First-principles data

orthorhombic Cu5AlSi2 [Pbam] by r²SCAN -> interband part of Im ε(ω) at a photon energy of 0.5 eV 70, interband part of Im ε(ω) at a photon energy of 0.75 eV 61, interband part of Im ε(ω) at a photon energy of 1 eV 49, interband part of Im ε(ω) at a photon energy of 1.25 eV 36, interband part of Im ε(ω) at a photon energy of 1.5 eV 26, interband part of Im ε(ω) at a photon energy of 2 eV 14
tetragonal SrAu4As2 [P42/mnm] by r²SCAN -> distance between the nearest gold and arsenic atoms 2.57 Å, distance between the nearest strontium and arsenic atoms 3.15 Å
rhombohedral CrRh4Ge2 [R-3m] by r²SCAN -> V/N 15 Å³ per atom
trigonal Ca3Mg2Cu2P4 [P-3m1] by r²SCAN -> theoretical band-gap energy 0.6 eV
tetragonal LaBiOS2 by r2SCAN shifted to the HSE06 gap + spin-orbit coupling -> theoretical absorption onset relative to the band gap 0.00 eV, direct optical absorption onset E_onset at 10 μm⁻¹ 1.15 eV, α_direct at λ = 589 nm 45 per μm, maximum theoretical PV efficiency for a 0.5-micrometer-thick absorber (direct absorption only) 23.3 %
tetragonal Ba2MgF6 [I4/mmm] by HSE -> theoretical min. direct gap 9.03 eV, theoretical E_gap with SO coupling 8.95 eV
Sr2Pd4ZnSi3 [P-4m2] by r²SCAN -> (1/ρ)(dρ/dT) at 300 K 0.35 % per K, specific electrical resistance at 77 K 7.7 μΩ·cm, electrical resistivity ρ at 300 K of a 8 nm wire oriented along the most favourable of the three axes 48 μΩ·cm, current-weighted MFP at 300 K 4.2 nm, transport relaxation time τ_tr (Drude model, 300 K) 5.7 fs, electronic part of the thermal conductivity at 300 K derived from the electrical resistivity via the W–F law 18 W/(m K)
Sc6MgAg5 [Immm] by r²SCAN -> electric field gradient (EFG) V_zz at magnesium nuclei -0.35 ×10²¹ V/m², Mg quadrupolar asymmetry parameter η_Q 0.69, absolute value of the nuclear quadrupole coupling constant of magnesium 1.69 MHz, highest NQR transition frequency for Mg 0.471 MHz